Simulation summary

* trigonal YMgAlGe₂ (space group P3m1): r2SCAN ρ (I ∥ a) at 300 K 54 μΩ cm, resistivity parallel to c at 300 K 88 μΩ cm
* TbRhSn (space group P-62m): r2SCAN ρ (I ∥ a) at 300 K 85 μΩ cm, resistivity parallel to c at 300 K 49 μΩ cm
* Mn3Ir5 (space group Cmmm): PBEsol ρ (I ∥ a) at 300 K 17 μΩ cm, b-axis resistivity at 300 K 15 μΩ cm, resistivity parallel to c at 300 K 16 μΩ cm
* NiAs-type PtSb (space group P63/mmc): PBEsol+SOC ρ (I ∥ a) at 300 K 18 μΩ cm, resistivity parallel to c at 300 K 24 μΩ cm
* tetragonal TiGa₂ (space group I4₁/amd): r2SCAN ρ (I ∥ a) at 300 K 18 μΩ cm, resistivity parallel to c at 300 K 30 μΩ cm
* orthorhombic Sc₂CoNiAl (space group Imm2): r2SCAN ρ (I ∥ a) at 300 K 13 μΩ cm, b-axis resistivity at 300 K 36 μΩ cm, resistivity parallel to c at 300 K 65 μΩ cm
* SmPdSb2 (space group P4/nmm): r2SCAN ρ (I ∥ a) at 300 K 40 μΩ cm, resistivity parallel to c at 300 K 140 μΩ cm
* tetragonal Pd₅TlP (space group P4/mmm): PBEsol+SOC ρ (I ∥ a) at 300 K 16 μΩ cm, resistivity parallel to c at 300 K 9.2 μΩ cm
* Ho2Au2In (space group P4/mbm): r2SCAN ρ (I ∥ a) at 300 K 65 μΩ cm, resistivity parallel to c at 300 K 25 μΩ cm
* hcp Co (space group P63/mmc): PBEsol ρ (I ∥ a) at 300 K 2.4 μΩ cm, resistivity parallel to c at 300 K 3.1 μΩ cm [lab value: resistivity 5.5 μΩ cm (hexagonal, in the basal plane, 298 K), resistivity 10.28 μΩ cm (hcp, single crystal, along c, 298 K)]
* rhombohedral Ca₃Pd₂ (space group R3̄): r2SCAN ρ (I ∥ a) at 300 K 24 μΩ cm, resistivity parallel to c at 300 K 15 μΩ cm